DFT results

At the r2SCAN level, tetragonal CuAlGeS4 in I-4 shows a density of 3.39 g/cm³, an energy above competing phases of 0 meV/atom and a cohesive energy of 4.04 eV/atom. Experiment gives CuAlGeS4 (tetragonal) a density of 3.4 g/cm³ (calculated from lattice parameters, X-ray).